When Fe on Sb's site in Sb2O3 (Pccn) is calculated with r2SCAN with HSE06 band edges (remark: further charges may be stable), the trap level E<sub>t</sub> − E<sub>v</sub> (+/0) is 0.56 eV, the trap depth E<sub>c</sub> − E<sub>t</sub> (+/0) is 2.64 eV, the trap level E<sub>t</sub> − E<sub>v</sub> (0/-) is 1.32 eV, the trap depth E<sub>c</sub> − E<sub>t</sub> (0/-) is 1.87 eV and the trap level E<sub>t</sub> − E<sub>v</sub> (-/2-) is 2.91 eV.